Computed values

[HSE06] In₂Al₂PAs₃ (space group P-4m2), (110) biaxial strain, ε = +2%: lowest optical phonon at the zone centre (negative if imaginary) = 60.69 cm⁻¹
[HSE06] HfPdAg (space group I4mm), -0.5% strain applied along the [110] axis: calculated band gap = 0.00 eV
[TASK] cubic calcium fluoride, +0.5% strain applied along the [111] axis: calculated smallest direct gap = 10.46 eV [observed: unstrained CaF2 (fluorite, Fm-3m): smallest direct gap = 11.7 eV (single crystal, Γ15-Γ1 interband transition, above exciton peak, reflection spectra)]
[r²SCAN] CaRh2Si (space group P63/mmc): states at the Fermi level per eV per atom of its element (Ca 3d) = 0.22, states at the Fermi level per eV per atom of its element (Rh 4d) = 0.47, states at the Fermi level per eV per atom of its element (Si 3p) = 0.42
[r²SCAN] LiYCo₂Al₂ (space group Imm2): density = 4.64 g/cm³, energy above competing phases = 131 meV/atom, cohesive energy = 3.96 eV/atom, states at Fermi level = 0.49 per eV per atom
[r²SCAN] Sc₃Ga (space group P6₃/mmc): site moments (Sc) = 0.44 μB, site moments (Ga) = -0.10 μB
[r²SCAN] ScNbPt₂Sn₂ (space group Pmn2₁): energy above hull = 14 meV/atom, cohesive energy = 5.67 eV/atom, density = 10.18 g/cm³, formation energy with spin-orbit coupling = -0.938 eV/atom
[r²SCAN] HfRhAu (space group P4/nmm): nearest neighbours (Hf–Rh) = 2.70 Å, nearest neighbours (Rh–Au) = 2.80 Å
[r²SCAN] IrPTe (space group P2₁/c): gap slope with pressure = 15.2 meV/GPa, calculated gap slope with log volume = -2.32 eV, calculated least direct gap slope with log volume = -2.53 eV, hydrostatic bulk modulus = 153 GPa
[r²SCAN] Fe₂Rh₄InAl (space group P4/mmm): states at the Fermi level = 0.41 per eV per atom
[LDA] ZrCuSn (space group P6₃mc) (remark: doubtful: it includes the strain energy of another functional's geometry): energy of formation = -0.45 eV per atom
[r2SCAN+rVV10 shifted to the HSE06 gap] CsRbB₂Cl₈ (space group P-3): refractive index at long wavelengths = 1.65, electronic permittivity = 2.72, refractive index at 589 nm = 1.67, birefringence at long wavelengths = 0.008, birefringence at 589 nm = 0.008, Abbe number = 54